Computed values

compound, symmetry, case, theory, remark, result
Si3B4O12, I-43d, -, HSE06, -, calculated energy gap 8.0 eV
Ga3AgBa, I4mm, +1.6% isotropic strain within the (001) plane, BLYP, -, calculated energy gap 0.0 eV
Al10Ru2Ca, Cmcm, -, r²SCAN, -, Ca 3d projected DOS at the Fermi level (states/eV per Ca atom) 0.26; Ru 4d projected DOS at the Fermi level (states/eV per Ru atom) 0.41; Al 3p projected DOS at the Fermi level (states/eV per Al atom) 0.22
GaBiCs2Br6, I4/m, -, r²SCAN+rVV10, -, mean Bader charge on cesium atoms 0.88 e; mean Bader charge on bismuth atoms 1.43 e; mean Bader charge on gallium atoms 0.74 e; mean Bader charge on bromine atoms -0.65 e
GaTeSiAs, -, two-dimensional structure, rev-vdW-DF2, -, calculated Eg^dir 1.050 eV
W8Ba8C15, P1, -, r²SCAN+rVV10, -, crystal density 7.32 g/cc; atomization energy per atom 6.45 eV atom⁻¹; electronic DOS g(EF) 0.247 per eV per atom
Sc6ReO12, R-3, (0001) surface, r²SCAN, -, surface energy 0.9 J/m^2
In2CdCu2Se5, Cm, electron transport, r²SCAN+SOC, "The undoped crystal's own electrons and holes change the coefficient by 10 μV/K or more up to 10¹⁸ per cm³ at 300 K, up to 10¹⁹ at 600 K and up to 10¹⁹ at 900 K, and the second set's often at heavier doping and lower temperature too. Those values hang on the gap, and on giving electrons and holes the same relaxation time. r2SCAN can close a real gap. HSE06 gives these bands a gap of 0.58 eV", largest ratio of power factor to scattering time at 300 K 0.65 ×10¹⁰ W/(m K² s); largest ratio of power factor to scattering time at 600 K 2.3 ×10¹⁰ W/(m K² s); largest ratio of power factor to scattering time at 900 K 5.0 ×10¹⁰ W/(m K² s)
TiRuPtAl, P4mm, "(110) surface, 11.1 Å film", MS1, -, work function Φ 4.5 eV
In2SbAs, P4/nmm, 2 + 2 superlattice, PBEsol, -, compression modulus 62 GPa
Bi3OTe3, P63/m, -, r²SCAN+rVV10, -, mean Bader charge on bismuth atoms 0.99 e; mean Bader charge on oxygen atoms -1.20 e; mean Bader charge on tellurium atoms -0.59 e
C6H4N2O7, P21, -, r²SCAN+rVV10, -, C11 44.2 GPa; C12 14.7 GPa; C13 22.5 GPa; C22 24.7 GPa; C23 15.8 GPa; C33 30.2 GPa